Fe3CoPdNi (No. 156) / PBEsol+DMFT / largest lasting magnetic moment of any d shell in the paramagnetic regime: 2.378 μB / largest equal-time local magnetic moment of any d shell: 2.652 μB
FrSrSb (No. 129) / r2SCAN+rVV10 / mean Fr Bader volume: 51.3 Å^3 / mean Sr Bader volume: 23.4 Å^3 / mean Sb Bader volume: 67.9 Å^3